Computed values

formula, symmetry, system, method, RPBE-calculated adsorption energy E_ads for CO [eV]
IrAl3, P63/mmc, (10-10) surface, RPBE, -0.21